r2SCAN run on La2Mg3N4 (C2/c, #15) finished: V/N = 15.0 A^3/atom
r2SCAN run on SrAg5Zn7 (Imm2, #44) finished: 400–700 nm absorption cross section per volume of a sphere in water in the small-particle limit = 19 μm²/μm³, 700–1350 nm absorption cross section per volume of a sphere in water in the small-particle limit = 1.7 μm²/μm³
r2SCAN run on ScZr2NiAg2Al3 (Amm2, #38) finished: main component V_zz of the EFG tensor at Ag = 5.18 ×10²¹ V/m², asymmetry parameter of the electric field gradient at Ag = 0.58
r2SCAN run on Cu2RuO3 (C2/m, #12) finished: magnetic moment per atom = 0.00 μ_B/atom
r2SCAN run on Mg5Pt2Bi2 (Cmce, #64) finished: 400–700 nm absorption cross section per volume of a sphere in water in the small-particle limit = 14 μm²/μm³, 700–1350 nm absorption cross section per volume of a sphere in water in the small-particle limit = 3.7 μm²/μm³
r2SCAN+rVV10 with HSE06 band edges run on Ag2CdGeTeSe3 (Cm, #8), substitutional N on the Se site, 2a site (0.85, 0, 0.71), most favorable growth conditions for the defect finished: defect formation energy at the valence band maximum (q = 0) = 3.17 eV, defect formation energy at the valence band maximum (q = -1) = 3.21 eV
PBEsol+SOC run on VIr3 (Pm-3m, #221) finished: Drude plasma energy = 5.2 eV, square root of the mean-square Fermi velocity = 0.53 ×10⁶ m/s, ω_log = 19 meV, coupling-weighted RMS phonon energy = 21 meV, λ⟨ω²⟩ = 120 meV², phonon energy at which the cumulative electron-phonon coupling λ(ω) reaches half its total = 20 meV
r2SCAN+rVV10 run on Sn2P2Se6 (P2_1/c, #14), evaluated at temperature T = 300 K finished: phonon frequency at which cumulative κ_lat reaches 50% of the total = 22 cm^-1, phonon frequency at which cumulative κ_lat reaches 90% of the total = 73 cm^-1